DFT results

Calculations on ordered Cs₀.₆Rb₀.₄Br (space group #12) with HSE06 hybrid DFT yield a calculated bandgap of 5.53 eV.

Calculations on Ag₃ZrSi (space group #63) with r2SCAN meta-GGA yield a density ρ of 8.23 g/cm³, a decomposition energy ΔEd (compound minus competing phases) of 238 meV/atom, an atomisation energy per atom of 3.95 eV atom⁻¹ and a density of states at the Fermi level of 0.48 per eV per atom.

With r2SCAN meta-GGA, we obtain for molybdenum phosphide (MoP) (space group #109) a ratio of absorption cross-section to particle volume for a small sphere suspended in water at wavelengths of 400 to 700 nm of 10 μm²/μm³ and a ratio of absorption cross-section to particle volume for a small sphere suspended in water at wavelengths of 700 to 1350 nm of 6.8 μm²/μm³.

Calculations on CoSm₂BaO₅ (space group #71) with r2SCAN+U and HSE06 (remark: has imaginary modes) yield an electronic dielectric constant of 4.20, a refractive index of 2.05, a n_max − n_min of 0.025, a sub-gap reflectivity R of 0.118, an optical polarizability of 16.1 Å³ per formula unit and a highest LO frequency of the IR-active modes of 781 cm^-1.

Calculations on Rb3SmDy2S6 (space group C2/m) with r2SCAN+rVV10 yield an average volume per atom of 27.3 Å3/atom.

With HSE06 hybrid DFT, we obtain for K₂H₆GeO₆ (space group #148) a calculated bandgap of 6.26 eV.

With r2SCAN shifted to the HSE06 gap, we obtain for ordered Na₁.₅Li₀.₅PbO₃ (space group #12) a long-wavelength refractive index of 1.99, an electronic dielectric constant of 3.95, a RI at 589 nm of 2.07, a Δn (long-wavelength limit) of 0.084, an optical anisotropy Δn (589 nm) of 0.094 and an Abbe number of 14.

With DFT (PBEsol), we obtain for InTi₄GeC₂ (space group #187) a C33 of 287.1 GPa, a C44 of 110.3 GPa, a Poisson's ratio from the Hill-averaged bulk and shear moduli of 0.206, an isotropic aggregate VP of 7.047 km/s, a polycrystalline shear wave velocity of 4.287 km/s and a Debye temperature ΘD from the average sound velocity of 587.3 K.

With DFT (PBEsol), we obtain for GaHf₂N (space group #194) (+0.5% uniaxial strain along [1-100]) an average volume per atom of 15.2 Å3/atom.

With r2SCAN meta-GGA, we obtain for GaMn₄Ge (space group #187) an average volume per atom of 14.4 Å3/atom.

Calculations on Cr4VTe8 (space group P-3m1) with HSE06 hybrid DFT yield a calculated bandgap of 0.00 eV.

With optB86b-vdW, we obtain for the SnPt₅(100) surface (space group #65) (10.0 Å film) (remark: doubtful: it includes the strain energy of another functional's geometry) a γ_surf of 1.82 J m⁻².

With r2SCAN with HSE06 band edges, we obtain for Ni₃Sr on amorphous HfO₂ (remark: a learned potential made the glass; doubtful) a φBp of 4.50 eV.

With HSE06 + SOC, we obtain for n-type carriers in Al₃AgAs₂Te₂ (space group #115) a thermopower at 600 K for a doping level of 1e+18 cm⁻³ of -509 μV/K, a thermopower at 600 K for a doping level of 1e+19 cm⁻³ of -312 μV/K, a thermopower at 600 K for a doping level of 1e+20 cm⁻³ of -132 μV/K and a thermopower at 600 K for a doping level of 1e+21 cm⁻³ of -79 μV/K.

Calculations on Nb₄SrO₆ (space group #123) with r2SCAN meta-GGA yield a plasma frequency of 3.06 eV, an rms band velocity at the Fermi level of 4.77 ×10⁵ m/s, a product of resistivity and mean free path of 26.4 ×10⁻¹⁶ Ω m², a minimum plasma energy ħω_p of 0.60 eV, an ωp,max of 3.73 eV and a ρλ product along the best axis of 17.9 ×10⁻¹⁶ Ω m².

With r2SCAN+rVV10, we obtain for the (112̄6) surface of sodium cyanate (NaOCN) (space group #160) a γ_surf of 0.46 J m⁻².

With r2SCAN+rVV10, we obtain for scandium(III) selenide (Sc₂Se₃) (space group #70) an average volume per atom of 23.8 Å3/atom.

Calculations on Sn₂La₅OSe (space group #123) with r2SCAN+rVV10 yield a plasma frequency of 2.29 eV, an rms band velocity at the Fermi level of 3.11 ×10⁵ m/s, a product of resistivity and mean free path of 32.1 ×10⁻¹⁶ Ω m², a minimum plasma energy ħω_p of 1.48 eV, an ωp,max of 2.60 eV and a ρλ product along the best axis of 26.7 ×10⁻¹⁶ Ω m².

Calculations on NiSr₂TeO₆ (space group #87) with r2SCAN+U yield an oxygen 2p occupation number per atom of 5.2 and a normalized first moment of the occupied O 2p projected density of states about the VBM of -2.08 eV.

With r2SCAN meta-GGA, we obtain for Al₅Mg₇Sr (space group #44) an aluminum 3p occupation number per atom of 3.0 and a barycentre of the filled part of the Al 3p band referenced to the Fermi energy of -3.05 eV.

Calculations on K₂AlF₅·H₂O (space group #63) with r2SCAN meta-GGA yield an electron effective mass along c of 0.54 m_e, an electron m* (∥ b) of 0.56 m_e and an effective mass of electrons along the crystallographic a axis of 0.57 m_e.

With r2SCAN + SOC, we obtain for lead(II) hexanoate (C₁₂H₂₂O₄Pb) (space group #2) a spin-orbit-induced spin splitting in the valence band of 0.00 meV, a valence-band spin-splitting strength αv of 0.00 eV Å, a conduction-electron spin splitting of 0.00 meV and a spin-splitting coefficient α for conduction electrons of 0.00 eV Å.

Calculations on the monoclinic LaTaO₄ (100)/tetragonal CuInS₂ (110) interface with r2SCAN+rVV10 yield a work of separation of 0.912 J m⁻², a closest atomic contact across the interface of 2.06 Å and an interface dipole (ID) of -1.67 eV.

Calculations on MnCd₃S₄ (space group #215) with r2SCAN+rVV10 yield a largest local spin moment inside an integration sphere of 4.20 Bohr magnetons.